{"compound": "KEuSiS4", "space_group": "P21", "method": "GGA-PBEsol", "spin moment of Eu [μB]": 6.35}